* AgIrAsO6 (space group P-31c): r²SCAN percent change of axes for 1 percent of volume (a) 0.07, percent change of axes for 1 percent of volume (c) 0.87